Calculated properties

Crystal; Symmetry; System; Theory; Remark; Result
(20-3) ZnPt2 surface; P2/m; -; r²SCAN; -; surface energy per unit area 1.53 J/m^2
InZn4Y5; P4/mmm; -; r²SCAN; -; "principal EFG component Vzz at the In site -7.66 ×10²¹ V/m²; (Vxx − Vyy)/Vzz at the In site 0.00; abs(CQ) for In 143 MHz; highest ν_NQR(In) 23.8 MHz"
Sr3GeO; Pnma; -1.2% uniaxial strain along [010]; evGW0@r²SCAN; doubtful: the k-mesh, or the interpolation on it, may be too coarse; calculated smallest direct gap 0.807 eV
Cu3Rh8; R-3m; -; r²SCAN; -; "volumetric mass density 11.57 g/cc; decomposition energy (negative if stable) 28 meV/atom; atomisation energy per atom 4.99 eV per atom; DOS at the Fermi level 1.01 per eV per atom"
Mn3CoB2; Fmm2; -; r²SCAN; doubtful: the cell and its end members may not have kept one structure; energy relative to the composition-weighted average of Mn2B and Co2B in their I4/mcm forms -86.31 meV/atom
Nb2AlC MAX phase; P63/mmc; dilute Sn solute; r²SCAN; it replaces Al; "solution energy referenced to the solute chemical potential at saturation -0.11 eV; volume change 6.4 Å³ per solute atom"
Ir6CaSi4; P-6m2; -; r²SCAN; -; "perceptual lightness L* 76; CIELAB a* 1; yellowness (b*) 4; C* 4"
PdPt; C2/m; -; HSE12s; -; minimum optical phonon frequency ω_min at the Γ point (imaginary modes negative) 92.30 cm⁻¹
Mn2NiO8; P-3; T = 300 K; r²SCAN+U+rVV10; -; "force from third-order IFCs as % of that from second-order IFCs at classical thermal displacements 15; four-phonon percentage of the total scattering rate of heat-carrying phonons 20; coherences' conductivity κC as a percentage of total lattice thermal conductivity 8"
BiCoO5As; P-1; -; r²SCAN+U; -; "square root of the per-axis mean-square displacement (MSD) of Bi at 298 K 0.086 Å; square root of the per-axis mean-square displacement (MSD) of Co at 298 K 0.088 Å; square root of the per-axis mean-square displacement (MSD) of As at 298 K 0.077 Å; square root of the per-axis mean-square displacement (MSD) of O at 298 K 0.100 Å"
C3N; Cmmm; -; r²SCAN+rVV10; -; "λ at the reflectance dip 470 nm; dip reflectivity R_dip 15 %"
Nb2HfC3; P-3m1; -; r²SCAN; -; minimum optical phonon frequency ω_min at the Γ point (imaginary modes negative) 98.14 cm⁻¹
OsMnBaO6; P-31m; -; PET-OMat-S (machine-learned potential); -; bulk modulus B0 60 GPa
Mn2KRbF6; I-42m; -; TASK; not the ground state; magnetic moment per atom 1.00 μB per atom
ZnHg2MgS4; R3m; -; PBEsol; -; minimum optical phonon frequency ω_min at the Γ point (imaginary modes negative) 22.14 cm⁻¹
SnMgP2; I-42d; C_P defect; r²SCAN with HSE06 band edges; further charges may be stable; "unpaired electron count at charge 0 1; unpaired electron count at charge -1 0.00"
AlIn3N2Sb2; Amm2; -; HSE06; -; calculated electronic band gap 0.00 eV
ZrHfO4; Pc; nearest-neighbor La_Hf–Ta_Hf pair, ordered alloy; HSE06; "the host may rearrange around La_Hf–Ta_Hf(+2); the host may rearrange around La_Hf(+1)"; binding energy ((La_Hf–Ta_Hf)^{••} from La_Hf^{•} + Ta_Hf^{•}, positive means attraction) -0.04 eV
CuLaCa2Se4; Cmcm; -; r²SCAN+rVV10; -; "electron effective mass along a 0.41 m_e; electron effective mass me* along the b direction 0.52 m_e; electron effective mass along the c axis 0.61 m_e"
Sr4SeTe3; Cmmm; +2.4% strain along the [100] axis, no transverse cell relaxation; HSE06; -; "⟨dNN⟩ 3.273 Å; shortest bond length from Te to its first coordination sphere 3.298 Å; largest Te–ligand distance in the first coordination shell 3.403 Å"
scheelite-type KTcO4; I41/a; F on O's site, in the growth that favours it most; r²SCAN with HSE06 band edges; -; formation energy with the Fermi level at midgap 0.60 eV
ZnCdSr2O2S2; P3m1; T = 300 K; r²SCAN; -; "phonon thermal conductivity along the a axis 4.7 W/(m K); phonon thermal conductivity along b 4.7 W/(m K); c-axis lattice thermal conductivity 3.1 W/(m K)"
Pt2ZrSe6; P-3m1; -; rVV10; -; enthalpy of formation -0.67 eV per atom
Al6Ag6Mg; P6/mmm; -; r²SCAN; -; "width of the energy range where the principal components of Re ε differ in sign 0.00 eV; average imaginary part of the interband relative permittivity (800–2500 nm) 66"
Zn13Fe; C2/m; -; r²SCAN+rVV10; -; electronic density of states near the Fermi level (within about 0.4 eV) 0.269 states/eV per atom
ZnTe(100) covered by cubic GaN(100), fit 2; -; -; r²SCAN+rVV10 with HSE06 band edges; -; "ΔEv (GaN relative to ZnTe) -0.407 eV; ΔEc (GaN relative to ZnTe) 0.563 eV"
(102) MoZrN2 surface; Pnma; -; r²SCAN; -; surface energy per unit area 2.15 J/m^2
NiAl(110) on CaF2(110) (fluorite structure); -; -; r²SCAN+rVV10; -; interface spacing 2.46 Å
(100) AgRuSrP surface; P4/nmm; 7.9 Å thick film; PBEsol; -; electron work function 3.82 eV
TiHfNS; P6_3mc; -; r²SCAN; -; cell volume per atom 13.3 Å³/atom
CePbTl2S4; P2/m; -; r²SCAN+rVV10 shifted to the HSE06 gap; -; "calculated absorption onset relative to the band gap 0.43 eV; lowest photon energy with direct absorption coefficient α_dir ≥ 10 μm⁻¹ 2.59 eV; direct optical absorption coefficient α at λ = 589 nm 9.8 per μm; ideal solar cell efficiency η (thickness L = 0.5 μm, direct absorption) 19.8 %"
V2Sr2O5; Ama2; -; r²SCAN+U; not an altermagnet, but too close in energy to one to be ranked; "degree of spin polarisation of a current flowing in the best direction 0.00 %; maximal altermagnetic spin-splitting energy 0.00 eV; average AM spin splitting 0.000 eV"